At the OFR2 level, Ru2NiAl3 (#123) shows a volume of the unit cell (6 atoms) of 76.49 Å³ and a volume per atom of 12.75 Å³.

According to PET-OMAD-S (machine-learned potential), Ti2Nb5 (#12) has a volume of the unit cell of 240.3 Å³, a number of atoms in the cell of 14 and a volume per atom of 17.17 Å³.

According to r²SCAN, Sr2ScRuO6 (#11) has a volume of the unit cell of 253.8 Å³ and a number of atoms in the cell of 20.

At the vdW-DF3-opt1 level, CaC2 (P42/mnm) shows a volume of the unit cell of 100.3 Å³ and a number of formula units Z of 2.

According to HSE, CuGaO2 (#33) has a volume of the unit cell (16 atoms) of 192.2 Å³.

According to GGA-PBEsol, WCrNi (#74) has a volume of the unit cell (12 atoms) of 147.4 Å³.

According to GGA-PBEsol, Ta7Mo (R-3m) has a volume of the unit cell (hexagonal axes, Z = 3) of 415.7 Å³.

According to optB86b-vdW, filled skutterudite LaOs4Sb12 has a volume of the unit cell (34 atoms) of 824.5 Å³.

According to PET-MAD-S 1.6 (machine-learned potential), Pb4SSe3 (#12) has a volume of the unit cell of 461.5 Å³ and a number of atoms in the cell of 16.

At the PET-OMat-S (machine-learned potential) level, LaBiFe2O6 (R3) shows a volume of the unit cell (hexagonal axes, 30 atoms) of 381.0 Å³.

According to PET-OMat-S+D3(BJ) (machine-learned potential), Ba5Se4Te (Immm) has a volume of the unit cell of 748.2 Å³ and a number of atoms in the cell of 20.

According to LDA, CdHg2ZnTe4 (#160) has a volume of the unit cell (hexagonal axes, 24 atoms) of 772.1 Å³.

According to r²SCAN, Cs2AlCl5 (#107) has a volume of the unit cell (16 atoms) of 551.4 Å³.

According to PET-OMat-S (machine-learned potential), Ca2AgPt3 (#166) has a volume of the unit cell (hexagonal axes) of 355.3 Å³ and a number of atoms in the cell of 18.

At the r²SCAN level, TaCo2Al5 (#139) shows a volume of the unit cell of 215.7 Å³, a number of atoms in the cell of 16 and a volume per atom of 13.48 Å³.

According to GGA-PBEsol, LiAg2Br3 (Cmmm) has a volume of the unit cell of 537.0 Å³, a number of atoms in the cell of 24 and a volume per atom of 22.37 Å³.

At the r²SCAN+rVV10 level, LiFeS2 (#33) shows a volume of the unit cell (16 atoms) of 313.1 Å³ and a volume per atom of 19.57 Å³.

At the r²SCAN level, PtAuSn4 (#123) shows a volume of the unit cell (6 atoms) of 144.2 Å³.

At the r²SCAN level, VCrPt6 (P-6m2) shows a volume of the unit cell (Z = 1) of 118.6 Å³ and a volume per atom of 14.83 Å³.

At the r²SCAN+rVV10 level, Sb3OTe3 (P63/m) shows a volume of the unit cell (Z = 2) of 422.8 Å³.

According to HSE, Sr2HfTe4 (#55) has a volume of the unit cell (14 atoms) of 490.1 Å³.

According to r²SCAN-L, Pd2Ge (#194) has a volume of the unit cell (6 atoms) of 91.60 Å³.

According to HISS, SnO2 (#12) has a volume of the unit cell of 224.6 Å³ and a number of atoms in the cell of 18.

At the PBE+D3(BJ) level, CuSnO2 (#99) shows a volume of the unit cell (Z = 1) of 61.21 Å³.

According to r²SCAN+rVV10, LaO (#156) has a volume of the unit cell (Z = 6) of 245.4 Å³ and a volume per atom of 20.45 Å³.

According to r²SCAN, HfPtGa (P63/mmc) has a volume of the unit cell of 202.9 Å³ and a number of atoms in the cell of 12.

At the r²SCAN+SOC level, Al5N2P3 (#160) shows a volume of the unit cell (hexagonal axes) of 484.3 Å³, a number of formula units Z of 3 and a volume per atom of 16.14 Å³.

According to HSE, CaAlZrF9 (#1) has a volume of the unit cell (12 atoms) of 191.8 Å³.

According to r²SCAN, Ag4SiGeS6 (P1) has a volume of the unit cell of 259.8 Å³ and a number of atoms in the cell of 12.

At the GGA-PBEsol level, GaAlN2 (Pmc21) shows a volume of the unit cell of 87.36 Å³, a number of formula units Z of 2 and a volume per atom of 10.92 Å³.

According to GGA-PBEsol, CaCoGa6 (P4/mmm) has a volume of the unit cell (Z = 1) of 141.1 Å³.

At the r²SCAN+rVV10 level, SeF (#1) shows a volume of the unit cell of 157.5 Å³ and a number of atoms in the cell of 8.